DFT results

According to HSE06, rhombohedral K2TlAlF6 in R-3, no. 148 has a theoretical least direct gap of 6.36 eV, a theoretical band gap with spin-orbit coupling of 6.03 eV and a theoretical least direct gap with spin-orbit coupling of 6.09 eV.